First-principles data

With DFT (r2SCAN), we obtain for Ta$_{3}$V$_{8}$Pt (R3m, rhombohedral) an elastic stiffness C11 of 324 GPa, an elastic stiffness C12 of 152 GPa, an elastic stiffness C13 of 155 GPa, an elastic stiffness C33 of 329 GPa, an elastic stiffness C44 of 78.1 GPa and an elastic stiffness C14 of 1.4 GPa.
Calculations on IrPdZnIn (Pmmm, orthorhombic) with DFT (r2SCAN) yield an elastic stiffness C44 of 80.4 GPa, an elastic stiffness C55 of 95.4 GPa and an elastic stiffness C66 of 89.1 GPa.
Calculations on CaMgAl (Imma, orthorhombic) with DFT (r2SCAN) yield an elastic stiffness C44 of 33.6 GPa, an elastic stiffness C55 of 39.6 GPa and an elastic stiffness C66 of 26.3 GPa.
With DFT (r2SCAN), we obtain for ZnRu$_{2}$O$_{6}$ (P4$_{2}$/mnm, tetragonal) an elastic stiffness C11 of 239 GPa, an elastic stiffness C12 of 196 GPa, an elastic stiffness C13 of 161 GPa, an elastic stiffness C33 of 426 GPa, an elastic stiffness C44 of 90.2 GPa and an elastic stiffness C66 of 180 GPa.
With r²SCAN+U, we obtain for Co2GeO4 (R-3m) an elastic stiffness C11 of 300 GPa, an elastic stiffness C12 of 145 GPa, an elastic stiffness C13 of 140 GPa, an elastic stiffness C33 of 311 GPa, an elastic stiffness C44 of 74.8 GPa and an elastic stiffness C14 of 8.9 GPa.
Calculations on Ag2CrF8 (P-1) with DFT (r2SCAN) yield an elastic stiffness C11 of 184 GPa, an elastic stiffness C12 of 33.5 GPa, an elastic stiffness C13 of 17.4 GPa, an elastic stiffness C22 of 69.4 GPa, an elastic stiffness C23 of 57.6 GPa and an elastic stiffness C33 of 157 GPa.
With r²SCAN+U, we obtain for MgZnMnO4 (Imma) an elastic stiffness C11 of 330 GPa, an elastic stiffness C12 of 81.8 GPa, an elastic stiffness C13 of 122 GPa, an elastic stiffness C22 of 261 GPa, an elastic stiffness C23 of 139 GPa and an elastic stiffness C33 of 244 GPa.
With DFT (r2SCAN), we obtain for MgCd$_{7}$O$_{8}$ (P3m1, trigonal) an elastic stiffness C11 of 143 GPa, an elastic stiffness C12 of 106 GPa, an elastic stiffness C13 of 93.4 GPa, an elastic stiffness C33 of 109 GPa, an elastic stiffness C44 of 21.8 GPa and an elastic stiffness C14 of -0.4 GPa.
Calculations on Li2GeF6 (P42/mnm) with DFT (r2SCAN) yield an elastic stiffness C11 of 97.4 GPa, an elastic stiffness C12 of 51.7 GPa, an elastic stiffness C13 of 28.7 GPa, an elastic stiffness C33 of 118 GPa, an elastic stiffness C44 of 33.5 GPa and an elastic stiffness C66 of 46.3 GPa.
Calculations on SrCaRh$_{2}$N$_{2}$ (P$\bar{4}$m2, tetragonal) with DFT (r2SCAN) yield an elastic stiffness C11 of 343 GPa, an elastic stiffness C12 of 54.7 GPa, an elastic stiffness C13 of 60.0 GPa, an elastic stiffness C33 of 102 GPa, an elastic stiffness C44 of 36.2 GPa and an elastic stiffness C66 of 29.6 GPa.
With r²SCAN+rVV10 and r²SCAN, we obtain for BiGaTe (Pm) an elastic stiffness C46 of -3.2 GPa.
With r²SCAN+rVV10, we obtain for CaYAgTe$_{3}$ (P2$_{1}$/m, monoclinic) an elastic stiffness C46 of 0.7 GPa.